Simulation summary

| compound | method | remark | result |
|---|---|---|---|
| a-Co50Fe21Al17Nb12 | r2SCAN | a learned potential made the glass; some cells are partly ordered | harmonic c_V at 100 K 0.234 J/(g K); harmonic c_V at 150 K 0.317 J/(g K); harmonic c_V at 200 K 0.361 J/(g K); harmonic c_V at 250 K 0.386 J/(g K); harmonic c_V at 300 K 0.400 J/(g K); harmonic c_V at 400 K 0.416 J/(g K) |
| non-crystalline 41.8Ta2O5·58.2HfO2 | r2SCAN+rVV10 | a learned potential made the glass | harmonic c_V at 500 K 0.335 J/(g K); harmonic c_V at 600 K 0.347 J/(g K) |
| amorphous Sb36As14Se50 | r2SCAN+rVV10 | a learned potential made the glass | harmonic c_V at 100 K 0.201 J/(g K); harmonic c_V at 150 K 0.232 J/(g K); harmonic c_V at 200 K 0.245 J/(g K); harmonic c_V at 250 K 0.252 J/(g K); harmonic c_V at 300 K 0.256 J/(g K); harmonic c_V at 400 K 0.260 J/(g K) |
| a-Co82Ta18 | r2SCAN | a learned potential made the glass; some cells are partly ordered | harmonic c_V at 100 K 0.180 J/(g K); harmonic c_V at 150 K 0.235 J/(g K); harmonic c_V at 200 K 0.263 J/(g K); harmonic c_V at 250 K 0.278 J/(g K); harmonic c_V at 300 K 0.287 J/(g K); harmonic c_V at 400 K 0.296 J/(g K) |
| non-crystalline 73.4SiO2·26.6B2O3 | r2SCAN+rVV10 | a learned potential made the glass; the cells have voids | harmonic c_V at 100 K 0.290 J/(g K); harmonic c_V at 150 K 0.439 J/(g K); harmonic c_V at 200 K 0.569 J/(g K); harmonic c_V at 250 K 0.683 J/(g K); harmonic c_V at 300 K 0.781 J/(g K); harmonic c_V at 400 K 0.938 J/(g K) |
| non-crystalline 39.1La2O3·43.8HfO2·17.2Nb2O5 | r2SCAN+rVV10 | a learned potential made the glass | harmonic c_V at 100 K 0.156 J/(g K); harmonic c_V at 150 K 0.223 J/(g K); harmonic c_V at 200 K 0.273 J/(g K); harmonic c_V at 250 K 0.308 J/(g K); harmonic c_V at 300 K 0.333 J/(g K); harmonic c_V at 400 K 0.365 J/(g K) |
| amorphous Ge30Sb8Se35Te27 | r2SCAN+rVV10 | a learned potential made the glass | harmonic c_V at 100 K 0.197 J/(g K); harmonic c_V at 150 K 0.228 J/(g K); harmonic c_V at 200 K 0.243 J/(g K); harmonic c_V at 250 K 0.251 J/(g K); harmonic c_V at 300 K 0.255 J/(g K); harmonic c_V at 400 K 0.260 J/(g K) |
| amorphous Hf70Sc30 oxynitride with 50% N | r2SCAN+rVV10 | a learned potential made the glass | harmonic c_V at 100 K 0.122 J/(g K); harmonic c_V at 150 K 0.182 J/(g K); harmonic c_V at 200 K 0.229 J/(g K); harmonic c_V at 250 K 0.265 J/(g K); harmonic c_V at 300 K 0.291 J/(g K); harmonic c_V at 400 K 0.324 J/(g K) |
| amorphous B48N39C13 at 3.109 g/cm³ | r2SCAN+rVV10 | a learned potential made the glass; the glass is under strong stress | harmonic c_V at 500 K 1.32 J/(g K); harmonic c_V at 600 K 1.49 J/(g K) |
| non-crystalline 49.3La2O3·28.4SiO2·22.4ZrO2 | r2SCAN+rVV10 | a learned potential made the glass | harmonic c_V at 100 K 0.182 J/(g K); harmonic c_V at 150 K 0.258 J/(g K); harmonic c_V at 200 K 0.313 J/(g K); harmonic c_V at 250 K 0.351 J/(g K); harmonic c_V at 300 K 0.379 J/(g K); harmonic c_V at 400 K 0.415 J/(g K) |
| amorphous As47Ge9Te44 | r2SCAN+rVV10 | a learned potential made the glass | harmonic c_V at 100 K 0.190 J/(g K); harmonic c_V at 150 K 0.220 J/(g K); harmonic c_V at 200 K 0.234 J/(g K); harmonic c_V at 250 K 0.241 J/(g K); harmonic c_V at 300 K 0.245 J/(g K); harmonic c_V at 400 K 0.249 J/(g K) |
| non-crystalline Si0.53Y0.24Zr0.23O1.144N0.49 | r2SCAN+rVV10 | a learned potential made the glass | harmonic c_V at 500 K 0.665 J/(g K); harmonic c_V at 600 K 0.699 J/(g K) |
| non-crystalline 48.6Ta2O5·38.3Nb2O5·13.1GeO2 | r2SCAN+rVV10 | a learned potential made the glass | harmonic c_V at 500 K 0.429 J/(g K); harmonic c_V at 600 K 0.445 J/(g K) |
| non-crystalline 68.9SiO2·21.9BaO·9.3B2O3 | r2SCAN+rVV10 | a learned potential made the glass | harmonic c_V at 100 K 0.237 J/(g K); harmonic c_V at 150 K 0.342 J/(g K); harmonic c_V at 200 K 0.428 J/(g K); harmonic c_V at 250 K 0.501 J/(g K); harmonic c_V at 300 K 0.562 J/(g K); harmonic c_V at 400 K 0.655 J/(g K) |